First-principles data

1. Ir5CuZn6 (Cmmm): r2SCAN field gradient Vzz (Cu) 0.53 ×10²¹ V/m², field gradient's asymmetry (Cu) 0.37, quadrupole coupling size (Cu) 2.84 MHz, highest NQR line (Cu) 1.45 MHz
2. intermetallic Gd5Pt3 (No. 193): r2SCAN states at the Fermi level 0.78 per eV per atom
3. ordered Hf0.5Zr1.5Pt (No. 99): r2SCAN states at the Fermi level per eV per atom of its element (Hf 5d) 0.43, states at the Fermi level per eV per atom of its element (Zr 4d) 0.48, states at the Fermi level per eV per atom of its element (Pt 5d) 0.20
4. Cs3SnF7 (cesium tin fluoride) (No. 127): r2SCAN hole mass (in the ab plane) 2.5 m_e
5. Ba2Cu3O4F2 (I4/mmm): r2SCAN (remark: without LO-TO splitting) highest zone-center phonon frequency 596 cm-1
6. ordered Hg0.2Zn0.8S0.4Te0.6 (No. 160): MACE-MPA-0 (machine-learned potential) lowest optical phonon at the zone centre (negative if imaginary) 18.96 cm⁻¹
7. LaNbVSi2C (No. 123), under an applied pressure of 5 GPa: PBEsol calculated band gap 0.0 eV
8. BiTiWO6 (bismuth titanium tungsten oxide) (No. 146): r2SCAN formation energy -2.2 eV/atom
9. intermetallic VCoRhGa (No. 216): r2SCAN wavelength (dip in reflectance) 440 nm, reflectance (dip in reflectance) 58 %
10. Ca2YPt4Ge3 (calcium yttrium platinum germanide) (No. 115): r2SCAN unscreened plasma energy of free electrons 3.53 eV, least unscreened plasma energy over polarisations 3.02 eV, lowest plasmon 14.51 eV, plasmonic quality −ε1/ε2 at 633 nm 0.18, sunlight absorbed by an opaque piece 45 %, daylight through a 10 nm film 41 %
11. LaPdCuAl5 (Imm2): r2SCAN quadrupole coupling size (Pd) 37.4 MHz, highest NQR line (Pd) 10.4 MHz, field gradient Vzz (Cu) -0.73 ×10²¹ V/m², field gradient's asymmetry (Cu) 0.57, quadrupole coupling size (Cu) 3.87 MHz, highest NQR line (Cu) 2.04 MHz
12. SrLaFeO4 (I4mm): r²SCAN+U bulk modulus 151 GPa
13. zinc-blende ZnTe(100) covered by tetragonal TiAl3(001): r²SCAN+rVV10 shortest distance across 2.66 Å, interface dipole -1.43 eV
14. intermetallic In7Bi3 (No. 65): r²SCAN+rVV10 nearest neighbours (In–In) 3.12 Å, nearest neighbours (Bi–Bi) 3.23 Å, nearest neighbours (In–Bi) 3.32 Å
15. MgHg2CdS4 (I-42m), (110) surface, ending in MgCdS2 over Hg2S2, from the bulk band edges: HSE06 surface ionization energy 6.3 eV
16. UN (R-3m): r2SCAN nearest neighbours (U–N) 2.46 Å